Computed values

r2SCAN+D3(BJ) predicts that Bi2ScAlO6 (R3) has a calculated smallest direct gap of 3.486 eV.
r2SCAN predicts that cubic RbCsSe (F-43m) has a calculated smallest direct gap of 2.571 eV.
WC predicts that NaAgGa2Te4 (I-4) (-2.25% biaxial strain in the (001) plane, other dimensions held) has a calculated smallest direct gap of 0.861 eV.
MGGAC predicts that tetragonal LiSbO₂ (P4/nmm) has a calculated smallest direct gap of 1.517 eV.
GW (G0W0 from HSE06) gives rhombohedral LiNO₃ (R-3c) a calculated smallest direct gap of 8.344 eV.
HISS+SOC predicts that MgHg4STe4 (I-4m2) (at 6 GPa) has a calculated smallest direct gap of 0.870 eV.
r2SCAN predicts that tetragonal TaCs₄Sb₃N₈ (P-4) has a calculated smallest direct gap of 2.019 eV.
r2SCAN gives rhombohedral TlSbF₆ (R-3) a calculated smallest direct gap of 4.918 eV.
HSEsol gives Cs4RbAgO2Se (P4/mmm) a calculated smallest direct gap of 2.263 eV.
r2SCAN+D3(BJ) gives monoclinic Sn₂ZrS₂Se₄ (C2/m) a calculated smallest direct gap of 0.959 eV.
HISS predicts that rhombohedral Cd₄SSe₂Te (R3m) (+2% biaxial strain parallel to (10-10)) has a calculated smallest direct gap of 0.946 eV, an energy relative to the unstrained cell of 5.643 meV/atom and a mean in-plane stress, positive in tension of 1.550 GPa.
TASK predicts that MgZnHg2S4 (I-42m) (on the lattice of MgCdHg2S4) has a calculated smallest direct gap of 1.837 eV.